DFT results

With HSE06 + spin-orbit coupling, we obtain for p-type conduction in BaGa2S6Si (P1, #1) an absolute Seebeck coefficient S(T = 300 K) at doping level N = 1e+18 cm⁻³ of 694 μV K⁻¹, an absolute Seebeck coefficient S(T = 300 K) at doping level N = 1e+19 cm⁻³ of 496 μV K⁻¹, an absolute Seebeck coefficient S(T = 300 K) at doping level N = 1e+20 cm⁻³ of 301 μV K⁻¹ and an absolute Seebeck coefficient S(T = 300 K) at doping level N = 1e+21 cm⁻³ of 121 μV K⁻¹. With r2SCAN + spin-orbit coupling, we obtain for electrons in the conduction band of distorted-rutile niobium dioxide (I41/a, #88) (remark: The undoped crystal's own electrons and holes change the coefficient by 10 μV/K or more up to 10¹⁹ per cm³ at 600 K and up to 10²⁰ at 900 K, and the second set's often at heavier doping and lower temperature too. Those values hang on the gap, and on giving electrons and holes the same relaxation time. r2SCAN usually makes a gap too narrow. HSE06 gives these bands a gap of 1.49 eV) an absolute Seebeck coefficient S(T = 300 K) at doping level N = 1e+18 cm⁻³ of -717 μV K⁻¹, an absolute Seebeck coefficient S(T = 300 K) at doping level N = 1e+19 cm⁻³ of -518 μV K⁻¹, an absolute Seebeck coefficient S(T = 300 K) at doping level N = 1e+20 cm⁻³ of -322 μV K⁻¹ and an absolute Seebeck coefficient S(T = 300 K) at doping level N = 1e+21 cm⁻³ of -140 μV K⁻¹. With r2SCAN + spin-orbit coupling, we obtain for p-type conduction in copper diphosphide (P21/c, #14) (remark: The undoped crystal's own electrons and holes change the coefficient by 10 μV/K or more up to 10¹⁸ per cm³ at 900 K, and the second set's often at heavier doping and lower temperature too. Those values hang on the gap, and on giving electrons and holes the same relaxation time. r2SCAN usually makes a gap too narrow. HSE06 gives these bands a gap of 1.52 eV) an absolute Seebeck coefficient S(T = 300 K) at doping level N = 1e+18 cm⁻³ of 592 μV K⁻¹, an absolute Seebeck coefficient S(T = 300 K) at doping level N = 1e+19 cm⁻³ of 395 μV K⁻¹, an absolute Seebeck coefficient S(T = 300 K) at doping level N = 1e+20 cm⁻³ of 208 μV K⁻¹ and an absolute Seebeck coefficient S(T = 300 K) at doping level N = 1e+21 cm⁻³ of 73 μV K⁻¹. With HSE06 + spin-orbit coupling, we obtain for electrons in BaZrO3 (Imma) an absolute Seebeck coefficient S(T = 300 K) at doping level N = 1e+18 cm⁻³ of -518 μV K⁻¹, an absolute Seebeck coefficient S(T = 300 K) at doping level N = 1e+19 cm⁻³ of -323 μV K⁻¹, an absolute Seebeck coefficient S(T = 300 K) at doping level N = 1e+20 cm⁻³ of -153 μV K⁻¹ and an absolute Seebeck coefficient S(T = 300 K) at doping level N = 1e+21 cm⁻³ of -48 μV K⁻¹. With r2SCAN + spin-orbit coupling, we obtain for holes in La3YS6 (R-3) an absolute Seebeck coefficient S(T = 300 K) at doping level N = 1e+18 cm⁻³ of 611 μV K⁻¹, an absolute Seebeck coefficient S(T = 300 K) at doping level N = 1e+19 cm⁻³ of 415 μV K⁻¹ and an absolute Seebeck coefficient S(T = 300 K) at doping level N = 1e+20 cm⁻³ of 236 μV K⁻¹. Calculations on p-type conduction in AlCoLa2O6 (R-3, #148) with r2SCAN+U + spin-orbit coupling yield an absolute Seebeck coefficient S(T = 300 K) at doping level N = 1e+18 cm⁻³ of 792 μV K⁻¹, an absolute Seebeck coefficient S(T = 300 K) at doping level N = 1e+19 cm⁻³ of 593 μV K⁻¹, an absolute Seebeck coefficient S(T = 300 K) at doping level N = 1e+20 cm⁻³ of 396 μV K⁻¹ and an absolute Seebeck coefficient S(T = 300 K) at doping level N = 1e+21 cm⁻³ of 206 μV K⁻¹. With DFT-HSE06, we obtain for electrons in Tm2CdGe2 (P4/mbm) an absolute Seebeck coefficient S(T = 300 K) at doping level N = 1e+18 cm⁻³ of 0 μV K⁻¹, an absolute Seebeck coefficient S(T = 300 K) at doping level N = 1e+19 cm⁻³ of 0 μV K⁻¹, an absolute Seebeck coefficient S(T = 300 K) at doping level N = 1e+20 cm⁻³ of 0 μV K⁻¹ and an absolute Seebeck coefficient S(T = 300 K) at doping level N = 1e+21 cm⁻³ of 2 μV K⁻¹. With r2SCAN + spin-orbit coupling, we obtain for electrons in the conduction band of potassium aluminum tetrafluoride (P21/m, #11) an absolute Seebeck coefficient S(T = 300 K) at doping level N = 1e+18 cm⁻³ of -422 μV K⁻¹, an absolute Seebeck coefficient S(T = 300 K) at doping level N = 1e+19 cm⁻³ of -229 μV K⁻¹ and an absolute Seebeck coefficient S(T = 300 K) at doping level N = 1e+20 cm⁻³ of -77 μV K⁻¹. With HSE06 + spin-orbit coupling, we obtain for p-type conduction in AsHgS3Tl (Cmce, #64) an absolute Seebeck coefficient S(T = 300 K) at doping level N = 1e+18 cm⁻³ of 581 μV K⁻¹, an absolute Seebeck coefficient S(T = 300 K) at doping level N = 1e+19 cm⁻³ of 385 μV K⁻¹, an absolute Seebeck coefficient S(T = 300 K) at doping level N = 1e+20 cm⁻³ of 208 μV K⁻¹ and an absolute Seebeck coefficient S(T = 300 K) at doping level N = 1e+21 cm⁻³ of 69 μV K⁻¹. With HSE06 + spin-orbit coupling, we obtain for p-type conduction in O2RbSb (C2/c, #15) an absolute Seebeck coefficient S(T = 300 K) at doping level N = 1e+18 cm⁻³ of 731 μV K⁻¹, an absolute Seebeck coefficient S(T = 300 K) at doping level N = 1e+19 cm⁻³ of 533 μV K⁻¹, an absolute Seebeck coefficient S(T = 300 K) at doping level N = 1e+20 cm⁻³ of 335 μV K⁻¹ and an absolute Seebeck coefficient S(T = 300 K) at doping level N = 1e+21 cm⁻³ of 142 μV K⁻¹. With r2SCAN + spin-orbit coupling, we obtain for p-type conduction in sodium tetratungstate (C2/m, #12) an absolute Seebeck coefficient S(T = 300 K) at doping level N = 1e+18 cm⁻³ of 703 μV K⁻¹, an absolute Seebeck coefficient S(T = 300 K) at doping level N = 1e+19 cm⁻³ of 504 μV K⁻¹, an absolute Seebeck coefficient S(T = 300 K) at doping level N = 1e+20 cm⁻³ of 305 μV K⁻¹ and an absolute Seebeck coefficient S(T = 300 K) at doping level N = 1e+21 cm⁻³ of 103 μV K⁻¹. With HSE06 + spin-orbit coupling, we obtain for p-type conduction in Ca3H2Sn (Cmcm, #63) an absolute Seebeck coefficient S(T = 300 K) at doping level N = 1e+18 cm⁻³ of 450 μV K⁻¹, an absolute Seebeck coefficient S(T = 300 K) at doping level N = 1e+19 cm⁻³ of 258 μV K⁻¹, an absolute Seebeck coefficient S(T = 300 K) at doping level N = 1e+20 cm⁻³ of 101 μV K⁻¹ and an absolute Seebeck coefficient S(T = 300 K) at doping level N = 1e+21 cm⁻³ of 65 μV K⁻¹. Calculations on electrons in the conduction band of ferroelectric tin hypothiodiphosphate with r2SCAN + spin-orbit coupling yield an absolute Seebeck coefficient S(T = 300 K) at doping level N = 1e+18 cm⁻³ of -542 μV K⁻¹, an absolute Seebeck coefficient S(T = 300 K) at doping level N = 1e+19 cm⁻³ of -345 μV K⁻¹, an absolute Seebeck coefficient S(T = 300 K) at doping level N = 1e+20 cm⁻³ of -154 μV K⁻¹ and an absolute Seebeck coefficient S(T = 300 K) at doping level N = 1e+21 cm⁻³ of -33 μV K⁻¹. With r2SCAN + spin-orbit coupling, we obtain for p-type conduction in cesium octafluororhenate(VII) (P4/nmm, #129) (remark: The holes are so heavy that they may hop rather than move in bands, which the calculation assumes) an absolute Seebeck coefficient S(T = 300 K) at doping level N = 1e+18 cm⁻³ of 840 μV K⁻¹, an absolute Seebeck coefficient S(T = 300 K) at doping level N = 1e+19 cm⁻³ of 642 μV K⁻¹, an absolute Seebeck coefficient S(T = 300 K) at doping level N = 1e+20 cm⁻³ of 443 μV K⁻¹ and an absolute Seebeck coefficient S(T = 300 K) at doping level N = 1e+21 cm⁻³ of 239 μV K⁻¹. Calculations on electrons in the conduction band of AsS2 (P21, #4) with r2SCAN + spin-orbit coupling yield an absolute Seebeck coefficient S(T = 300 K) at doping level N = 1e+18 cm⁻³ of -484 μV K⁻¹, an absolute Seebeck coefficient S(T = 300 K) at doping level N = 1e+19 cm⁻³ of -289 μV K⁻¹, an absolute Seebeck coefficient S(T = 300 K) at doping level N = 1e+20 cm⁻³ of -124 μV K⁻¹ and an absolute Seebeck coefficient S(T = 300 K) at doping level N = 1e+21 cm⁻³ of -34 μV K⁻¹. Calculations on p-type conduction in AgInSSe (I212121, #24) with r2SCAN + spin-orbit coupling (remark: The undoped crystal's own electrons and holes change the coefficient by 10 μV/K or more up to 10¹⁸ per cm³ at 600 K and up to 10¹⁹ at 900 K, and the second set's often at heavier doping and lower temperature too. Those values, of which some even have their sign reversed, hang on the gap, and on giving electrons and holes the same relaxation time. r2SCAN usually makes a gap too narrow. HSE06 gives these bands a gap of 1.23 eV) yield an absolute Seebeck coefficient S(T = 300 K) at doping level N = 1e+18 cm⁻³ of 474 μV K⁻¹, an absolute Seebeck coefficient S(T = 300 K) at doping level N = 1e+19 cm⁻³ of 286 μV K⁻¹, an absolute Seebeck coefficient S(T = 300 K) at doping level N = 1e+20 cm⁻³ of 144 μV K⁻¹ and an absolute Seebeck coefficient S(T = 300 K) at doping level N = 1e+21 cm⁻³ of 65 μV K⁻¹. With r2SCAN + spin-orbit coupling, we obtain for p-type conduction in Cd2GeP4Sn (I-4, #82) (remark: The undoped crystal's own electrons and holes change the coefficient by 10 μV/K or more up to 10¹⁸ per cm³ at 900 K, and the second set's often at heavier doping and lower temperature too. Those values hang on the gap, and on giving electrons and holes the same relaxation time. r2SCAN usually makes a gap too narrow. HSE06 gives these bands a gap of 1.44 eV) an absolute Seebeck coefficient S(T = 300 K) at doping level N = 1e+18 cm⁻³ of 447 μV K⁻¹, an absolute Seebeck coefficient S(T = 300 K) at doping level N = 1e+19 cm⁻³ of 269 μV K⁻¹, an absolute Seebeck coefficient S(T = 300 K) at doping level N = 1e+20 cm⁻³ of 137 μV K⁻¹ and an absolute Seebeck coefficient S(T = 300 K) at doping level N = 1e+21 cm⁻³ of 51 μV K⁻¹. With r2SCAN + spin-orbit coupling, we obtain for p-type conduction in Ca3O8Ta2 (C2/c, #15) an absolute Seebeck coefficient S(T = 300 K) at doping level N = 1e+18 cm⁻³ of 732 μV K⁻¹, an absolute Seebeck coefficient S(T = 300 K) at doping level N = 1e+19 cm⁻³ of 534 μV K⁻¹, an absolute Seebeck coefficient S(T = 300 K) at doping level N = 1e+20 cm⁻³ of 335 μV K⁻¹ and an absolute Seebeck coefficient S(T = 300 K) at doping level N = 1e+21 cm⁻³ of 130 μV K⁻¹. Calculations on electrons in the conduction band of BiLa3O3 (C2/m, #12) with r2SCAN + spin-orbit coupling (remark: The undoped crystal's own electrons and holes change the coefficient by 10 μV/K or more up to 10¹⁸ per cm³ at 600 K and up to 10²⁰ at 900 K, and the second set's often at heavier doping and lower temperature too. Those values, of which some even have their sign reversed, hang on the gap, and on giving electrons and holes the same relaxation time. r2SCAN usually makes a gap too narrow. HSE06 gives these bands a gap of 0.89 eV) yield an absolute Seebeck coefficient S(T = 300 K) at doping level N = 1e+18 cm⁻³ of -610 μV K⁻¹, an absolute Seebeck coefficient S(T = 300 K) at doping level N = 1e+19 cm⁻³ of -413 μV K⁻¹, an absolute Seebeck coefficient S(T = 300 K) at doping level N = 1e+20 cm⁻³ of -229 μV K⁻¹ and an absolute Seebeck coefficient S(T = 300 K) at doping level N = 1e+21 cm⁻³ of -90 μV K⁻¹. Calculations on electrons in Rb2TiSi3O9 (P63/m) with HSE06 + spin-orbit coupling yield an absolute Seebeck coefficient S(T = 300 K) at doping level N = 1e+18 cm⁻³ of -809 μV K⁻¹, an absolute Seebeck coefficient S(T = 300 K) at doping level N = 1e+19 cm⁻³ of -610 μV K⁻¹, an absolute Seebeck coefficient S(T = 300 K) at doping level N = 1e+20 cm⁻³ of -412 μV K⁻¹ and an absolute Seebeck coefficient S(T = 300 K) at doping level N = 1e+21 cm⁻³ of -217 μV K⁻¹. With HSE06 + spin-orbit coupling, we obtain for electrons in the conduction band of BaLiP (P63/mmc, #194) an absolute Seebeck coefficient S(T = 300 K) at doping level N = 1e+18 cm⁻³ of -531 μV K⁻¹, an absolute Seebeck coefficient S(T = 300 K) at doping level N = 1e+19 cm⁻³ of -334 μV K⁻¹, an absolute Seebeck coefficient S(T = 300 K) at doping level N = 1e+20 cm⁻³ of -154 μV K⁻¹ and an absolute Seebeck coefficient S(T = 300 K) at doping level N = 1e+21 cm⁻³ of -44 μV K⁻¹. With HSE06 + spin-orbit coupling, we obtain for p-type conduction in lead palladium oxide (Imma, #74) an absolute Seebeck coefficient S(T = 300 K) at doping level N = 1e+18 cm⁻³ of 376 μV K⁻¹, an absolute Seebeck coefficient S(T = 300 K) at doping level N = 1e+19 cm⁻³ of 187 μV K⁻¹ and an absolute Seebeck coefficient S(T = 300 K) at doping level N = 1e+20 cm⁻³ of 58 μV K⁻¹. Calculations on p-type conduction in Al4BaCaO8 (Imm2, #44) with HSE06 + spin-orbit coupling (remark: The holes are so heavy that they may hop rather than move in bands, which the calculation assumes) yield an absolute Seebeck coefficient S(T = 300 K) at doping level N = 1e+18 cm⁻³ of 753 μV K⁻¹, an absolute Seebeck coefficient S(T = 300 K) at doping level N = 1e+19 cm⁻³ of 554 μV K⁻¹, an absolute Seebeck coefficient S(T = 300 K) at doping level N = 1e+20 cm⁻³ of 356 μV K⁻¹ and an absolute Seebeck coefficient S(T = 300 K) at doping level N = 1e+21 cm⁻³ of 154 μV K⁻¹. With HSE06 + spin-orbit coupling, we obtain for electrons in the conduction band of Ag2GeMgO4 (I-4, #82) an absolute Seebeck coefficient S(T = 300 K) at doping level N = 1e+18 cm⁻³ of -354 μV K⁻¹, an absolute Seebeck coefficient S(T = 300 K) at doping level N = 1e+19 cm⁻³ of -169 μV K⁻¹ and an absolute Seebeck coefficient S(T = 300 K) at doping level N = 1e+20 cm⁻³ of -48 μV K⁻¹.